| compound | symmetry | system | functional | result |
|---|---|---|---|---|
| Ca3NiAl3Si2 | P-62m | (10-10) surface, 17.7 Å film | PBEsol+DMFT | Sommerfeld constant 12.717 mJ/(mol K²) |
| Th₂BI₂ | #166 | - | r²SCAN+rVV10, harmonic, at constant volume | harmonic phonon specific heat Cph at 298 K using the r2SCAN functional 118.0 J/(mol K) |
| La₃Y₄Ag | #123 | - | r2SCAN | hull distance 19 meV atom⁻¹; atomisation energy per atom 3.96 eV/atom; DOS(EF) 0.75 per eV per atom; band value of the electronic specific heat coefficient 14.08 mJ/(mol K²); calculated density 5.61 g/cc |
| BaCaGa | #129 | - | r2SCAN | hull distance 31 meV atom⁻¹; atomisation energy per atom 2.66 eV/atom; DOS(EF) 1.05 per eV per atom; band value of the electronic specific heat coefficient 7.41 mJ/(mol K²); calculated density 3.73 g/cc |
| Sr3Cu9Si2 | Immm | - | r2SCAN | hull distance 86 meV atom⁻¹; atomisation energy per atom 3.68 eV/atom; DOS(EF) 0.35 per eV per atom; band value of the electronic specific heat coefficient 11.6 mJ/(mol K²); calculated density 5.80 g/cc |
| HfRhPtSi | #119 | - | PBEsol+DMFT | Sommerfeld constant 5.884 mJ/(mol K²) |
| KSmHP₃O₁₀ | #2 | - | r2SCAN | vibrational entropy S_vib at T = 50 K 26 J/(mol K); vibrational entropy S_vib at T = 100 K 82 J/(mol K); vibrational entropy S_vib at T = 200 K 189 J/(mol K); vibrational entropy S_vib at T = 298 K 278 J/(mol K); vibrational entropy S_vib at T = 600 K 483 J/(mol K); vibrational entropy S_vib at T = 1000 K 664 J/(mol K) |
| CuCrZrS₄ | #8 | - | r2SCAN | vibrational entropy S_vib at T = 50 K 18.2 J/(mol K); vibrational entropy S_vib at T = 100 K 59.5 J/(mol K); vibrational entropy S_vib at T = 200 K 140.0 J/(mol K); vibrational entropy S_vib at T = 298 K 199.5 J/(mol K); vibrational entropy S_vib at T = 600 K 315.0 J/(mol K); vibrational entropy S_vib at T = 1000 K 403.2 J/(mol K) |
| Ta₂Cr₄Ge₃C₃ | #15 | - | r2SCAN | hull distance 52 meV atom⁻¹; atomisation energy per atom 5.56 eV/atom; DOS(EF) 0.55 per eV per atom; band value of the electronic specific heat coefficient 15.7 mJ/(mol K²); calculated density 9.23 g/cc; formation energy per atom including spin-orbit coupling -0.195 eV/atom |
| Ag₂Zn₃ | #71 | - | r2SCAN | hull distance 46 meV atom⁻¹; atomisation energy per atom 2.03 eV/atom; DOS(EF) 0.27 per eV per atom; band value of the electronic specific heat coefficient 3.20 mJ/(mol K²); calculated density 8.87 g/cc |
| Ni₃P₂ | #12 | - | r²SCAN, quasi-harmonic to first order, at constant pressure, with the electrons' part, if any | heat capacity at constant pressure at 300 K (r2SCAN) 116.0 J/(mol K) |
| Y₃Se₄ | #12 | - | r²SCAN+rVV10 | hull distance 58 meV atom⁻¹; atomisation energy per atom 5.53 eV/atom; DOS(EF) 0.33 per eV per atom; band value of the electronic specific heat coefficient 5.53 mJ/(mol K²); calculated density 5.01 g/cc |
| ScWMn4 | F-43m | - | r2SCAN | hull distance 162 meV atom⁻¹; atomisation energy per atom 4.07 eV/atom; DOS(EF) 0.94 per eV per atom; band value of the electronic specific heat coefficient 13.26 mJ/(mol K²); calculated density 8.41 g/cc; formation energy per atom including spin-orbit coupling 0.087 eV/atom |
| ZrTiNi2Ge4 | P4mm | at 10 GPa | PBEsol+DMFT | Sommerfeld constant 13.088 mJ/(mol K²) |
| YTaGe | #129 | - | r²SCAN+rVV10, harmonic | ω_upper/ω_lower of the lowest phonon gap (r2SCAN, 1 if none) 1; zero-point energy EZP from r2SCAN phonons 29.3 meV atom⁻¹; lattice vibrational entropy (r2SCAN, T = 298 K) 101.1 J/(mol K) |
| NaZnPO4 | P21/c | - | r2SCAN | vibrational entropy S_vib at T = 50 K 12.6 J/(mol K); vibrational entropy S_vib at T = 100 K 41.3 J/(mol K); vibrational entropy S_vib at T = 200 K 95.2 J/(mol K); vibrational entropy S_vib at T = 298 K 139.3 J/(mol K); vibrational entropy S_vib at T = 600 K 236.6 J/(mol K); vibrational entropy S_vib at T = 1000 K 319.2 J/(mol K) |
| Ti₆CrSb₂ | #38 | - | PBEsol+DMFT | Sommerfeld constant 23.715 mJ/(mol K²) |
| NiSn | P63/mmc | +1.5% uniaxial strain along [0001] | PBEsol+DMFT | Sommerfeld constant 3.014 mJ/(mol K²) |
| InAlS2 | I4/mcm | - | r2SCAN | hull distance 0.0 meV atom⁻¹; atomisation energy per atom 3.98 eV/atom; DOS(EF) 0.015 per eV per atom; band value of the electronic specific heat coefficient 0.16 mJ/(mol K²); calculated density 3.75 g/cc |
| Ti₄IrAg | #123 | - | PBEsol+DMFT | Sommerfeld constant 8.838 mJ/(mol K²) |
| Sc₈MgNi₂ | #12 | - | r2SCAN | hull distance 38 meV atom⁻¹; atomisation energy per atom 4.09 eV/atom; DOS(EF) 0.73 per eV per atom; band value of the electronic specific heat coefficient 19.0 mJ/(mol K²); calculated density 3.45 g/cc |
| V₆Cr₅Ni | #71 | - | r2SCAN | hull distance 37 meV atom⁻¹; atomisation energy per atom 4.20 eV/atom; DOS(EF) 0.77 per eV per atom; band value of the electronic specific heat coefficient 21.8 mJ/(mol K²); calculated density 6.87 g/cc |
| In₂HfGeTe₆ | #147 | - | PET-MAD, harmonic, at constant volume, on a structure that the potential relaxed and DFT didn't | MLIP harmonic CV(298 K) 242 J/(mol K) |
| 1T-Nb₂CS₂ | #164 | - | r²SCAN+rVV10 | hull distance 36 meV atom⁻¹; atomisation energy per atom 6.53 eV/atom; DOS(EF) 0.29 per eV per atom; band value of the electronic specific heat coefficient 3.40 mJ/(mol K²); calculated density 5.41 g/cc |
| Ta₂V₃Si | #166 | - | r2SCAN | hull distance 43 meV atom⁻¹; atomisation energy per atom 6.13 eV/atom; DOS(EF) 0.85 per eV per atom; band value of the electronic specific heat coefficient 12.00 mJ/(mol K²); calculated density 10.28 g/cc; formation energy per atom including spin-orbit coupling -0.369 eV/atom |
| CsCu2NiBr8 | C2/m | - | r²SCAN+U+rVV10 | hull distance 130 meV atom⁻¹; DOS(EF) 0.33 per eV per atom; band value of the electronic specific heat coefficient 9.4 mJ/(mol K²); calculated density 4.32 g/cc |
| TiVSn₂S₈ | #164 | - | PBEsol+DMFT | Sommerfeld constant 45.24 mJ/(mol K²) |
| RbSiH3 | P21/m | - | r2SCAN | vibrational entropy S_vib at T = 50 K 19.5 J/(mol K); vibrational entropy S_vib at T = 100 K 46.0 J/(mol K); vibrational entropy S_vib at T = 200 K 84.0 J/(mol K); vibrational entropy S_vib at T = 298 K 111.5 J/(mol K); vibrational entropy S_vib at T = 600 K 170.0 J/(mol K); vibrational entropy S_vib at T = 1000 K 222.5 J/(mol K) |
| Pd2MnGa | I4/mmm | - | r2SCAN | hull distance 11 meV atom⁻¹; atomisation energy per atom 4.16 eV/atom; DOS(EF) 0.38 per eV per atom; band value of the electronic specific heat coefficient 3.56 mJ/(mol K²); calculated density 9.58 g/cc |
| Co4Si | I4/m | -1.5% uniaxial strain along [001], other dimensions held | PBEsol+DMFT | Sommerfeld constant 33.090 mJ/(mol K²) |
| W₂CoRh | #139 | - | r2SCAN | hull distance 140 meV atom⁻¹; atomisation energy per atom 6.49 eV/atom; DOS(EF) 0.51 per eV per atom; band value of the electronic specific heat coefficient 4.80 mJ/(mol K²); calculated density 15.84 g/cc; formation energy per atom including spin-orbit coupling 0.055 eV/atom |
| V₂IrNi₂Si₄ | #156 | uniaxial strain ε = +2% along [0001] | PBEsol+DMFT | Sommerfeld constant 36.792 mJ/(mol K²) |